Simulation summary

r²SCAN+rVV10 gives GaGe2Sb in I-42d, no. 122 a net moment of 0.00 μB/formula unit.